{"formula": "Cd2ZnSTe2", "sg": "Imm2", "xc": "PET-MAD-S 1.6 (machine-learned potential)", "cell volume V (Z = 2) [Å³]": 353.0}
{"formula": "Ta₂V₃Cr", "sg": "R-3m", "xc": "HSE12s", "cell volume V (hexagonal axes) [Å³]": 259.5, "number of atoms in the cell": 18, "volume per atom [Å³]": 14.42}
{"formula": "AlB₂N₂P", "sg": "P-6m2", "xc": "PET-OMat-S+D3(BJ) (machine-learned potential)", "cell volume V [Å³]": 155.9, "number of atoms in the cell": 12}
{"formula": "ordered Si₀.₅Ge₀.₅", "sg": "Ama2", "xc": "rSCAN", "cell volume V (16 atoms) [Å³]": 342.5}
{"formula": "Ga₂Si₂O₇", "sg": "Fd-3m", "xc": "r2SCAN+rVV10", "cell volume V [Å³]": 751.8, "number of atoms in the cell": 88}
{"formula": "IrNiCu₂", "sg": "Pmm2", "xc": "PET-OMat-S (machine-learned potential)", "cell volume V [Å³]": 49.52, "number of atoms in the cell": 4}
{"formula": "CuHfAs2", "sg": "R-3m", "xc": "HSE06", "cell volume V (hexagonal axes) [Å³]": 226.9, "number of atoms in the cell": 12}
{"formula": "Ga₂AlP₃", "sg": "I-4m2", "xc": "AM05", "cell volume V [Å³]": 247.0, "number of formula units Z": 2}